{"compound": "rock-salt NbC", "system": "+1.5% [111] uniaxial strain", "method": "PBEsol+DMFT", "Sommerfeld constant [mJ/(mol K²)]": 1.794, "measured": "unstrained NbC (Fm-3m): Sommerfeld coefficient = 2.84 mJ/(mol K²) (nearly stoichiometric composition)"}
{"compound": "Ag5Al7", "space_group": "Amm2, #38", "method": "r2SCAN", "energy above the ground-state hull [meV per atom]": 36, "cohesive energy per atom [eV atom⁻¹]": 3.29, "DOS at the Fermi level [per eV per atom]": 0.29, "unenhanced Sommerfeld coefficient γ [mJ/(mol K²)]": 8.3, "crystallographic density Dx [g/cm³]": 6.14}
{"compound": "RuNi7", "space_group": "Fm-3m, #225", "method": "PBEsol+DMFT", "Sommerfeld constant [mJ/(mol K²)]": 88.64}
{"compound": "Sr2Ir3InSn4", "space_group": "P-4m2, #115", "method": "r2SCAN", "energy above the ground-state hull [meV per atom]": 95, "cohesive energy per atom [eV atom⁻¹]": 4.49, "DOS at the Fermi level [per eV per atom]": 0.60, "unenhanced Sommerfeld coefficient γ [mJ/(mol K²)]": 14.1, "crystallographic density Dx [g/cm³]": 9.50, "E_form (SOC) [eV atom⁻¹]": -0.434}
{"compound": "SrCaIr2N2", "space_group": "P-4m2, #115", "method": "r2SCAN", "energy above the ground-state hull [meV per atom]": 0.0, "cohesive energy per atom [eV atom⁻¹]": 5.36, "DOS at the Fermi level [per eV per atom]": 0.26, "unenhanced Sommerfeld coefficient γ [mJ/(mol K²)]": 3.66, "crystallographic density Dx [g/cm³]": 8.52, "E_form (SOC) [eV atom⁻¹]": -0.735}
{"compound": "Cd2OS", "space_group": "Cm, #8", "method": "r2SCAN", "S_vib at 50 K [J/(mol K)]": 23.6, "S_vib at 100 K [J/(mol K)]": 53.2, "S_vib at 200 K [J/(mol K)]": 99.6, "S_vib at 298 K [J/(mol K)]": 133.6, "S_vib at 600 K [J/(mol K)]": 199.2, "S_vib at 1000 K [J/(mol K)]": 249.2}
{"compound": "Ni6AlTe2", "space_group": "I4mm, #107", "system": "-1.5% [001] uniaxial strain", "method": "PBEsol+DMFT", "Sommerfeld constant [mJ/(mol K²)]": 14.733}
{"compound": "SrPt4Si12", "space_group": "Im-3, #204", "method": "r2SCAN", "energy above the ground-state hull [meV per atom]": 77, "cohesive energy per atom [eV atom⁻¹]": 5.12, "DOS at the Fermi level [per eV per atom]": 0.52, "unenhanced Sommerfeld coefficient γ [mJ/(mol K²)]": 21.1, "crystallographic density Dx [g/cm³]": 6.77, "E_form (SOC) [eV atom⁻¹]": -0.387}
{"compound": "Pt2NiIn", "space_group": "P4/mmm", "method": "r2SCAN", "energy above the ground-state hull [meV per atom]": 40, "cohesive energy per atom [eV atom⁻¹]": 4.97, "DOS at the Fermi level [per eV per atom]": 0.52, "unenhanced Sommerfeld coefficient γ [mJ/(mol K²)]": 4.88, "crystallographic density Dx [g/cm³]": 15.43, "E_form (SOC) [eV atom⁻¹]": -0.339}
{"compound": "Sr3Pd2Cu3", "space_group": "Cmcm, #63", "method": "r2SCAN", "energy above the ground-state hull [meV per atom]": 44, "cohesive energy per atom [eV atom⁻¹]": 3.46, "DOS at the Fermi level [per eV per atom]": 0.35, "unenhanced Sommerfeld coefficient γ [mJ/(mol K²)]": 6.48, "crystallographic density Dx [g/cm³]": 5.76}
{"compound": "ZrTaNb2", "space_group": "Fm-3m, #225", "method": "r2SCAN", "softest optical mode frequency at q = 0 (negative if unstable) [1/cm]": 99.23, "mean linear thermal expansivity at 300 K [10⁻⁶/K]": 8.783, "thermodynamic Grüneisen parameter γth at 300 K": 1.853, "isobaric heat capacity at 300 K [J/(mol K)]": 102.80, "entropy (298.15 K) [J/(mol K)]": 169.48}
{"compound": "Ca2Ni6SnC", "space_group": "R-3m, #166", "system": "(0001) in-plane biaxial strain of +2.4%, no out-of-plane cell relaxation", "method": "PBEsol+DMFT", "Sommerfeld constant [mJ/(mol K²)]": 21.25}
{"compound": "Na2BaSi2O6", "space_group": "P2_1, #4", "method": "r2SCAN", "heat capacity Cv at 50 K [J/(mol K)]": 41, "heat capacity Cv at 100 K [J/(mol K)]": 96, "heat capacity Cv at 200 K [J/(mol K)]": 162, "heat capacity Cv at 298 K [J/(mol K)]": 197, "heat capacity Cv at 600 K [J/(mol K)]": 245, "heat capacity Cv at 1000 K [J/(mol K)]": 263}
{"compound": "ScMn4Al8", "space_group": "I4/mmm, #139", "method": "r2SCAN", "energy above the ground-state hull [meV per atom]": 17, "cohesive energy per atom [eV atom⁻¹]": 3.86, "DOS at the Fermi level [per eV per atom]": 0.28, "unenhanced Sommerfeld coefficient γ [mJ/(mol K²)]": 8.5, "crystallographic density Dx [g/cm³]": 4.10}
{"compound": "Ba6Pt2Au", "space_group": "P-31m, #162", "method": "r2SCAN+rVV10", "energy above the ground-state hull [meV per atom]": 5, "cohesive energy per atom [eV atom⁻¹]": 3.89, "DOS at the Fermi level [per eV per atom]": 0.64, "unenhanced Sommerfeld coefficient γ [mJ/(mol K²)]": 13.50, "crystallographic density Dx [g/cm³]": 5.66, "E_form (SOC) [eV atom⁻¹]": -0.588}
{"compound": "Sc3Ir2Sn", "space_group": "P4/mmm, #123", "method": "r2SCAN", "energy above the ground-state hull [meV per atom]": 32, "cohesive energy per atom [eV atom⁻¹]": 5.88, "DOS at the Fermi level [per eV per atom]": 0.32, "unenhanced Sommerfeld coefficient γ [mJ/(mol K²)]": 4.56, "crystallographic density Dx [g/cm³]": 9.41, "E_form (SOC) [eV atom⁻¹]": -0.935}